Q: What does PBEsol+DMFT at 600 K, paramagnetic give for cubic CaMo2O4 [Fd-3m]?
A: The largest instantaneous local moment along one axis by DMFT is 2.89 μB, the paramagnet's largest lasting local moment along one axis by DMFT is 2.71 μB and the gap of the paramagnet by DMFT is 1.5 eV.